DFT results

DFT-r2SCAN run on Y2Co2Ga3 (space group C2/m) finished: electric field gradient Vzz at Y = -7.15 ×10²¹ V/m², asymmetry parameter η of the Y EFG tensor = 0.49, electric field gradient Vzz at Co = -2.71 ×10²¹ V/m², asymmetry parameter η of the Co EFG tensor = 0.45, unsigned quadrupole coupling constant (QCC) of Co = 27.5 MHz, highest Co NQR frequency = 5.78 MHz
DFT-r2SCAN run on Chevrel-phase YbMo6S8 finished: electric field gradient Vzz at Mo = 3.38 ×10²¹ V/m², asymmetry parameter η of the Mo EFG tensor = 0.85, unsigned quadrupole coupling constant (QCC) of Mo = 1.80 MHz, highest Mo NQR frequency = 0.487 MHz
r2SCAN+U run on SrFeF4 (space group C2/c) finished: electric field gradient Vzz at Sr = 3.44 ×10²¹ V/m², asymmetry parameter η of the Sr EFG tensor = 0.70, unsigned quadrupole coupling constant (QCC) of Sr = 25.3 MHz, highest Sr NQR frequency = 4.05 MHz, electric field gradient Vzz at Fe = 18.2 ×10²¹ V/m², asymmetry parameter η of the Fe EFG tensor = 0.43
DFT-r2SCAN run on ScZrNiRu (space group Pmmm) finished: electric field gradient Vzz at Sc = -1.69 ×10²¹ V/m², asymmetry parameter η of the Sc EFG tensor = 0.87, unsigned quadrupole coupling constant (QCC) of Sc = 8.98 MHz, highest Sc NQR frequency = 1.77 MHz, electric field gradient Vzz at Zr = 3.77 ×10²¹ V/m², asymmetry parameter η of the Zr EFG tensor = 0.18